YFe2SiP (I4mm)
functional: HISS
volume of the unit cell: 137.7 Å³
number of atoms in the cell: 10

ordered Ge0.25Si0.75 (Cmcm)
functional: PET-OMAD-S (machine-learned potential)
volume of the unit cell: 329.6 Å³
number of atoms in the cell: 16
volume per atom: 20.60 Å³

Na2CaSi4 (R-3m)
functional: r²SCAN+rVV10
volume of the unit cell (hexagonal axes): 507.6 Å³
number of atoms in the cell: 21

Fe3Al2Si4 (Cmcm)
functional: DFT-r2SCAN
volume of the unit cell: 438.5 Å³
number of formula units Z: 4
volume per atom: 12.18 Å³

WMoO5 (P21/c)
functional: r²SCAN+rVV10
volume of the unit cell (Z = 4): 322.3 Å³
volume per atom: 11.51 Å³

Sc6Mn2Sb (Immm)
functional: DFT-r2SCAN
volume of the unit cell (36 atoms): 782.6 Å³
volume per atom: 21.74 Å³

ordered Zr0.5Hf0.5O2 (P4/mmm)
functional: SevenNet-0 (machine-learned potential)
volume of the unit cell: 66.77 Å³
number of atoms in the cell: 6
volume per atom: 11.13 Å³

antifluorite Mg2Ge
functional: PET-MAD-S 1.6 (machine-learned potential)
volume of the unit cell (Z = 4): 258.1 Å³

Mn5Ni (Amm2)
functional: SevenNet-0 (machine-learned potential)
volume of the unit cell (Z = 2): 131.6 Å³
volume per atom: 10.97 Å³

Sr5Pt4 (Pnma)
functional: DFT-r2SCAN
volume of the unit cell: 1003 Å³
number of atoms in the cell: 36

LiYSF2 (Cmcm)
functional: DFT-r2SCAN
volume of the unit cell: 287.8 Å³
number of atoms in the cell: 20
volume per atom: 14.39 Å³

YbAgPb (P-62m)
functional: DFT-r2SCAN
volume of the unit cell: 225.5 Å³
number of atoms in the cell: 9

Na3TaS4 (I-42m)
functional: MACE-MPA-0 (machine-learned potential)
volume of the unit cell (16 atoms): 466.0 Å³
volume per atom: 29.13 Å³

TiPdNiAu (I-4m2)
functional: r²SCAN+rVV10
volume of the unit cell: 113.6 Å³
number of atoms in the cell: 8
volume per atom: 14.20 Å³

Ba3MgAg2 (P4/mmm)
functional: PET-MAD-S 1.6 (machine-learned potential)
volume of the unit cell: 214.1 Å³
number of atoms in the cell: 6

FeCo2Ni (Fm-3m)
functional: DFT-r2SCAN
volume of the unit cell: 177.4 Å³
number of formula units Z: 4